We ran Boltzmann equation in PET-OMat, on a structure that the potential relaxed and DFT didn't, with Hg's mass set to 63.5 on NiHgO2 [R-3m, no. 166] (temperature: 300, mass of: Hg, mass: 63.5) and found that its relative coherence contribution to the lattice thermal conductivity at 300 K (BTE, machine-learned potential, mass of one element modified) is 0.89 %, its four-phonon scattering fraction for heat-carrying phonons at 300 K (BTE, MLIP, one element's mass changed) is 5.1 %, its phonon mean free path at 50% cumulative lattice thermal conductivity at 300 K (BTE, machine-learning potential, one element's mass changed) is 47.2 nm, its lattice thermal conductivity along the a axis at 300 K from the Boltzmann transport equation using a machine learning interatomic potential, with the mass of one element altered is 15.37 W m⁻¹ K⁻¹, its κ_L along b at 300 K (BTE, MLIP, one element's mass modified) is 15.37 W m⁻¹ K⁻¹ and its lattice thermal conductivity along the c axis at 300 K (BTE, machine-learning potential) with the atomic mass of one element changed is 30.01 W m⁻¹ K⁻¹.
We ran Boltzmann equation in PET-MAD, on a structure that the potential relaxed and DFT didn't, with Ca's mass set to 112 on CaLu2O4 [Fd-3m] (temperature: 300, mass of: Ca, mass: 112.0) and found that its relative coherence contribution to the lattice thermal conductivity at 300 K (BTE, machine-learned potential, mass of one element modified) is 4.19 %, its four-phonon scattering fraction for heat-carrying phonons at 300 K (BTE, MLIP, one element's mass changed) is 3.4 %, its phonon mean free path at 50% cumulative lattice thermal conductivity at 300 K (BTE, machine-learning potential, one element's mass changed) is 110.2 nm, its lattice thermal conductivity along the a axis at 300 K from the Boltzmann transport equation using a machine learning interatomic potential, with the mass of one element altered is 12.31 W m⁻¹ K⁻¹, its κ_L along b at 300 K (BTE, MLIP, one element's mass modified) is 12.31 W m⁻¹ K⁻¹ and its lattice thermal conductivity along the c axis at 300 K (BTE, machine-learning potential) with the atomic mass of one element changed is 12.31 W m⁻¹ K⁻¹.